DFT results

formula & space group & theory & result \\
\hline
ZrTiSe$_4$ & P2/m & vdW-DF3-opt2 & volume of the conventional unit cell 138.9 Å³; number of formula units Z 1 \\
SrRuO3 & Cmcm & PBE & volume of the conventional unit cell 246.8 Å³; number of formula units Z 4 \\
MgGa$_2$GeN$_4$ & I$\bar{4}$2m & r2SCAN+rVV10 & volume of the conventional unit cell 183.3 Å³; number of atoms in the cell 16 \\
CdZnTe$_2$ & P$\bar{4}$m2 & PBEsol & volume of the conventional unit cell 124.1 Å³; number of formula units Z 1 \\
BiFeO3 & Pm-3m & revPBE & volume of the conventional unit cell (5 atoms) 59.95 Å³; volume per atom 11.99 Å³ \\
SrIn$_2$O$_4$ & Fd$\bar{3}$m & r2SCANh & volume of the conventional unit cell (56 atoms) 841.6 Å³ \\
ReCu$_2$Zn & P4/mmm & PBEsol & volume of the conventional unit cell 50.50 Å³; number of atoms in the cell 4 \\
Cd2Zn3InGa4As5S5 & Pmm2 & r2SCAN & volume of the conventional unit cell 911.2 Å³; number of formula units Z 2 \\
MgAl$_7$ & Fm$\bar{3}$m & LDA & volume of the conventional unit cell 523.5 Å³; number of formula units Z 4 \\
CaBiTaO$_5$ & Pbca & r2SCAN & volume of the conventional unit cell 917.8 Å³; number of formula units Z 8; volume per atom 14.34 Å³ \\
CaMn4O8 & P-1 & r2SCAN & volume of the conventional unit cell 162.9 Å³; number of formula units Z 1 \\
FePt & P$\bar{6}$m2 & EAM (force field) & volume of the conventional unit cell (Z = 1) 24.82 Å³; volume per atom 12.41 Å³ \\
BAl$_4$PSb$_4$ & R3m & r2SCAN & volume of the conventional unit cell (hexagonal axes, 30 atoms) 761.7 Å³ \\
B3 AlSb & - & PBEsol & volume of the conventional unit cell (Z = 4) 233.4 Å³ \\
MnNi$_3$Al$_2$ & P4/mmm & r2SCAN & volume of the conventional unit cell (Z = 1) 71.70 Å³ \\
fluorite-type ZrH$_2$ & - & r2SCAN & volume of the conventional unit cell 110.5 Å³; number of atoms in the cell 12 \\
Ba$_3$Ta$_5$N$_{10}$ & Cm & PBE & volume of the conventional unit cell (36 atoms) 553.3 Å³ \\
Ca$_3$RuFe$_2$O$_9$ & P$\bar{3}$m1 & PBEsol & volume of the conventional unit cell 162.0 Å³; number of formula units Z 1 \\
Bi$_5$SbS$_6$ & P3m1 & PBE+D3(BJ) & volume of the conventional unit cell 315.1 Å³; number of formula units Z 1 \\
Fe$_3$Al & Immm & PET-OMat-S (machine-learned potential) & volume of the conventional unit cell (8 atoms) 93.96 Å³ \\
AlN & Fm-3m & r2SCAN & volume of the conventional unit cell (Z = 4) 65.63 Å³ \\
spinel CoCr2O4 & Fd-3m & PBEsol & volume of the conventional unit cell (56 atoms) 572.8 Å³ \\
Ga$_2$Si$_2$O$_7$ & P2$_1$/c & r2SCAN & volume of the conventional unit cell 240.9 Å³; number of atoms in the cell 22; volume per atom 10.95 Å³ \\
Ga$_2$NpF$_6$ & P$\bar{3}$m1 & r2SCAN+rVV10 & volume of the conventional unit cell (Z = 1) 178.5 Å³ \\